[r²SCAN] Cu2Ni2La3Ge2Si2 in Immm: electric field gradient Vzz at Si = 0.43 ×10²¹ V/m², ηQ(Si) = 0.06
[r²SCAN] AuGe2 in C2/c: stiffness matrix element C11 = 68.5 GPa, stiffness matrix element C12 = 59.2 GPa, stiffness matrix element C13 = 66.5 GPa, stiffness matrix element C22 = 95.9 GPa, stiffness matrix element C23 = 89.2 GPa, stiffness matrix element C33 = 135 GPa